Computed values

K2NiF4-type SnBa2O4, substitutional cadmium impurity at the tin site, 1-in-5 replacement; PBE0; calculated max. energy gap near E_F: 3.011 eV; M_tot per cell: 2 Bohr magnetons; maximum local spin moment: 0.338 Bohr magnetons
Pt3Rb2Se4 (space group Fmmm), substitutional barium impurity at the rubidium site, 1-in-8 replacement; AM05; calculated max. energy gap near E_F: 0.964 eV; calculated energy of the lowest unoccupied state relative to the highest occupied state: 0.000 eV
Zn2CdMg2Te5 (space group I-4m2), substitutional bismuth impurity at the magnesium site, 1-in-6 replacement; r²SCAN (remark: doubtful: the cells may differ in a second way, such as a distortion that only some of them made, so their differences needn't come from the stated change); calculated max. energy gap near E_F: 0.853 eV; calculated energy of the lowest unoccupied state relative to the highest occupied state: 0.379 eV
SnSb2Te4 (space group R-3m); LDA; calculated max. energy gap near E_F: 0.232 eV
ZnCaAsCl, substitutional sulfur impurity at the chlorine site in a sheet, 1-in-8 replacement; HSE06; calculated max. energy gap near E_F: 1.654 eV; calculated energy of the lowest unoccupied state relative to the highest occupied state: 0.000 eV